Calculated properties

formula & symmetry & theory & result \\
\hline
CaCu₂O₃ & Pmmn, No. 59 & PET-OMat-S (machine-learned potential) & conventional cell volume (Z = 2) 152.8 Å³ \\
Al₃Ga₂In₃N₈ & Cm, No. 8 & vdW-DF & conventional cell volume 428.5 Å³; number of formula units Z 2 \\
AuGaSe₂ & P3̄m1, No. 164 & PET-OMat-S (machine-learned potential) & conventional cell volume (4 atoms) 84.32 Å³; volume per atom 21.08 Å³ \\
Pb3ZrTi2O9 & Pm & DFT (r2SCAN) & conventional cell volume (15 atoms) 201.7 Å³ \\
Ag₁₆B₈Ga₇S₃₂Y & I4̄, No. 82 & r2SCANh & conventional cell volume (128 atoms) 2440 Å³ \\
YScGa2O6 & P21/c & SevenNet-0 (machine-learned potential) & conventional cell volume 242.6 Å³; number of atoms in the cell 20 \\
ordered Ga₀.₁₂₅Al₀.₈₇₅N & P3m1, No. 156 & DFT-LDA & conventional cell volume 165.7 Å³; number of atoms in the cell 16 \\
Br₄Cl₄Cu₂InTl₃ & Amm2, No. 38 & DFT (PBEsol) & conventional cell volume (Z = 2) 715.8 Å³; volume per atom 25.56 Å³ \\
ordered Si₀.₅Ge₀.₅ & Imm2, No. 44 & Tersoff (force field) & conventional cell volume 255.3 Å³; number of atoms in the cell 12 \\
Mg2CoGa3 & P63/mmc & DFT (r2SCAN) & conventional cell volume 188.2 Å³; number of atoms in the cell 12; volume per atom 15.68 Å³ \\
AuClI₂K₄ & P2/m, No. 10 & DFT (PBEsol) & conventional cell volume (8 atoms) 304.6 Å³; volume per atom 38.07 Å³ \\
CGe₂O₆ & C222, No. 21 & DFT (PBEsol) & conventional cell volume (Z = 2) 235.5 Å³ \\